HSE06 gives orthorhombic ordered Ge0.6Sn0.4Se0.2Te0.8 (space group Imm2) a unit cell volume of 573.8 Å³ and a number of atoms in the cell of 20.
r2SCAN predicts that quaternary Heusler CoFeMnGe has a volume of the conventional unit cell (16 atoms) of 182.4 Å³.
SevenNet-l3i5 (machine-learned potential) gives sodalite-type Al6Sr4O12S a unit cell volume of 816.9 Å³ and a number of atoms in the cell of 46.
MACE-MPA-0+D3(BJ) (machine-learned potential) gives rhombohedral ordered Mg0.25Zn0.75Te (space group R3m) a unit cell volume (hexagonal axes) of 714.2 Å³, a number of atoms in the cell of 24 and a volume per atom of 29.76 Å³.
PET-OMat-S (machine-learned potential) gives tetragonal CuAu2Mo (space group P4/mmm) a unit cell volume of 62.64 Å³ and a number of atoms in the cell of 4.
PBE predicts that trigonal MoTiC (space group P3m1) has a cell volume V of 37.92 Å³, a number of formula units Z of 1 and a volume per atom of 12.64 Å³.
r2SCAN predicts that LiPtSb (space group P42/mmc) has a unit cell volume (6 atoms) of 117.7 Å³.
PBEsol gives rhombohedral Pt3YH (space group R3m) a volume of the unit cell (hexagonal axes) of 213.5 Å³, a number of atoms in the cell of 15 and a volume per atom of 14.23 Å³.